Simulation summary

tetragonal Fe1 O4 V2 in I4_1/a by r2SCAN+U => K/G 3.22, speed of longitudinal sound waves 7.32 km s⁻¹, transverse sound velocity 3.43 km s⁻¹, Debye sound velocity vD 3.86 km s⁻¹, θ_Debye 519 K, minimum lattice thermal conductivity 1.6 W/(m·K)
Mn4ZnGaC2 in P-6m2 by DFT (r2SCAN) (remark: metallic, and in good metals electrons carry most of the heat) => K/G 1.46, speed of longitudinal sound waves 6.44 km s⁻¹, transverse sound velocity 3.86 km s⁻¹, Debye sound velocity vD 4.27 km s⁻¹, θ_Debye 564 K, minimum lattice thermal conductivity 1.6 W/(m·K)
trigonal Ba2 Br1 Cl1 H2 O2 in P3m1 by DFT (r2SCAN) => K/G 2.89, speed of longitudinal sound waves 3.46 km s⁻¹, transverse sound velocity 1.68 km s⁻¹, Debye sound velocity vD 1.89 km s⁻¹, θ_Debye 198 K, minimum lattice thermal conductivity 0.47 W/(m·K)
tetragonal Ge2 Pd4 Y1 in P4_2/mnm by DFT (r2SCAN) (remark: metallic, and in good metals electrons carry most of the heat) => K/G 3.61, speed of longitudinal sound waves 4.64 km s⁻¹, transverse sound velocity 2.09 km s⁻¹, Debye sound velocity vD 2.35 km s⁻¹, θ_Debye 272 K, minimum lattice thermal conductivity 0.74 W/(m·K)
monoclinic F3 O1 V1 in P2_1/c by r2SCAN+rVV10 => K/G 1.16, speed of longitudinal sound waves 3.78 km s⁻¹, transverse sound velocity 2.39 km s⁻¹, Debye sound velocity vD 2.63 km s⁻¹, θ_Debye 344 K, minimum lattice thermal conductivity 0.92 W/(m·K)
orthorhombic Al5 Cu4 Sr2 in Fmmm by DFT (r2SCAN) (remark: metallic, and in good metals electrons carry most of the heat) => K/G 1.82, speed of longitudinal sound waves 5.04 km s⁻¹, transverse sound velocity 2.84 km s⁻¹, Debye sound velocity vD 3.16 km s⁻¹, θ_Debye 352 K, minimum lattice thermal conductivity 0.84 W/(m·K)
tetragonal Mn1 Se1 Te4 Zn4 in I-4 by r2SCAN+rVV10 => K/G 2.38, speed of longitudinal sound waves 3.87 km s⁻¹, transverse sound velocity 2.01 km s⁻¹, Debye sound velocity vD 2.25 km s⁻¹, θ_Debye 222 K, minimum lattice thermal conductivity 0.48 W/(m·K)
rhombohedral Ag1 O8 S2 V1 in R-3 by r2SCAN+U => K/G 1.56, speed of longitudinal sound waves 4.46 km s⁻¹, transverse sound velocity 2.62 km s⁻¹, Debye sound velocity vD 2.91 km s⁻¹, θ_Debye 380 K, minimum lattice thermal conductivity 1.0 W/(m·K)
SrZnV(PO4)2 in P-1 by r2SCAN+U => K/G 2.00, speed of longitudinal sound waves 5.99 km s⁻¹, transverse sound velocity 3.28 km s⁻¹, Debye sound velocity vD 3.66 km s⁻¹, θ_Debye 475 K, minimum lattice thermal conductivity 1.3 W/(m·K)
monoclinic Cu2SiS3 by DFT (r2SCAN) => K/G 2.26, speed of longitudinal sound waves 5.88 km s⁻¹, transverse sound velocity 3.10 km s⁻¹, Debye sound velocity vD 3.47 km s⁻¹, θ_Debye 398 K, minimum lattice thermal conductivity 1.0 W/(m·K)
hexagonal As1 B1 Ta2 in P6_3/mmc by DFT (r2SCAN) (remark: metallic, and in good metals electrons carry most of the heat) => K/G 1.46, speed of longitudinal sound waves 5.71 km s⁻¹, transverse sound velocity 3.42 km s⁻¹, Debye sound velocity vD 3.79 km s⁻¹, θ_Debye 460 K, minimum lattice thermal conductivity 1.2 W/(m·K)
Mg2NbVO6 in R3 by r2SCAN+U => K/G 2.35, speed of longitudinal sound waves 7.98 km s⁻¹, transverse sound velocity 4.16 km s⁻¹, Debye sound velocity vD 4.66 km s⁻¹, θ_Debye 631 K, minimum lattice thermal conductivity 1.9 W/(m·K)
monoclinic ordered Sc0.25Al0.75N in Cm by DFT (r2SCAN) => K/G 2.08, speed of longitudinal sound waves 9.60 km s⁻¹, transverse sound velocity 5.20 km s⁻¹, Debye sound velocity vD 5.80 km s⁻¹, θ_Debye 769 K, minimum lattice thermal conductivity 2.2 W/(m·K)
orthorhombic Ge6 Nb2 V1 in C222 by DFT (r2SCAN) (remark: metallic, and in good metals electrons carry most of the heat) => K/G 1.26, speed of longitudinal sound waves 6.11 km s⁻¹, transverse sound velocity 3.79 km s⁻¹, Debye sound velocity vD 4.18 km s⁻¹, θ_Debye 497 K, minimum lattice thermal conductivity 1.2 W/(m·K)
orthorhombic Mo2 V1 W3 in Cmmm by DFT (r2SCAN) (remark: metallic, and in good metals electrons carry most of the heat) => K/G 2.15, speed of longitudinal sound waves 5.67 km s⁻¹, transverse sound velocity 3.04 km s⁻¹, Debye sound velocity vD 3.39 km s⁻¹, θ_Debye 406 K, minimum lattice thermal conductivity 1.1 W/(m·K)
tetragonal As1 In1 Ni5 in P4/mmm by DFT (r2SCAN) (remark: metallic, and in good metals electrons carry most of the heat) => K/G 2.48, speed of longitudinal sound waves 5.48 km s⁻¹, transverse sound velocity 2.80 km s⁻¹, Debye sound velocity vD 3.14 km s⁻¹, θ_Debye 400 K, minimum lattice thermal conductivity 1.1 W/(m·K)
hexagonal Fe3 La1 Si2 in P6_3/mmc by DFT (r2SCAN) (remark: metallic, and in good metals electrons carry most of the heat) => K/G 1.66, speed of longitudinal sound waves 5.78 km s⁻¹, transverse sound velocity 3.34 km s⁻¹, Debye sound velocity vD 3.71 km s⁻¹, θ_Debye 435 K, minimum lattice thermal conductivity 1.1 W/(m·K)
La2Ni3AgAs4 in P-4m2 by DFT (r2SCAN) (remark: metallic, and in good metals electrons carry most of the heat) => K/G 2.35, speed of longitudinal sound waves 4.71 km s⁻¹, transverse sound velocity 2.46 km s⁻¹, Debye sound velocity vD 2.75 km s⁻¹, θ_Debye 312 K, minimum lattice thermal conductivity 0.78 W/(m·K)
cubic Ba2 O6 Se1 Sr1 in Fm-3m by DFT (r2SCAN) => K/G 1.94, speed of longitudinal sound waves 5.69 km s⁻¹, transverse sound velocity 3.14 km s⁻¹, Debye sound velocity vD 3.50 km s⁻¹, θ_Debye 426 K, minimum lattice thermal conductivity 1.1 W/(m·K)
orthorhombic Sc1 Zr4 in Imma by DFT (r2SCAN) (remark: metallic, and in good metals electrons carry most of the heat) => K/G 1.89, speed of longitudinal sound waves 5.01 km s⁻¹, transverse sound velocity 2.79 km s⁻¹, Debye sound velocity vD 3.11 km s⁻¹, θ_Debye 323 K, minimum lattice thermal conductivity 0.72 W/(m·K)
orthorhombic Gd1 Ni1 in Cmcm by DFT (r2SCAN) (remark: metallic, and in good metals electrons carry most of the heat) => K/G 3.54, speed of longitudinal sound waves 3.41 km s⁻¹, transverse sound velocity 1.55 km s⁻¹, Debye sound velocity vD 1.74 km s⁻¹, θ_Debye 190 K, minimum lattice thermal conductivity 0.49 W/(m·K); vs experimental value: Debye temperature = 205 K (CrB type, polycrystal, calorimetric, Debye plus linear term fitted above Curie point, heat capacity fit)
rhombohedral ordered Na1.5Li1.5VF6 in R-3c by r2SCAN+U => K/G 1.98, speed of longitudinal sound waves 5.18 km s⁻¹, transverse sound velocity 2.85 km s⁻¹, Debye sound velocity vD 3.17 km s⁻¹, θ_Debye 416 K, minimum lattice thermal conductivity 1.2 W/(m·K)
hexagonal Mg2 Ni1 Sn1 in P6_3/mmc by DFT (r2SCAN) (remark: metallic, and in good metals electrons carry most of the heat) => K/G 1.79, speed of longitudinal sound waves 5.08 km s⁻¹, transverse sound velocity 2.88 km s⁻¹, Debye sound velocity vD 3.20 km s⁻¹, θ_Debye 363 K, minimum lattice thermal conductivity 0.87 W/(m·K)
orthorhombic Cu2 Ni4 P6 Sr3 in Immm by DFT (r2SCAN) (remark: metallic, and in good metals electrons carry most of the heat) => K/G 1.76, speed of longitudinal sound waves 5.25 km s⁻¹, transverse sound velocity 2.99 km s⁻¹, Debye sound velocity vD 3.32 km s⁻¹, θ_Debye 388 K, minimum lattice thermal conductivity 0.96 W/(m·K)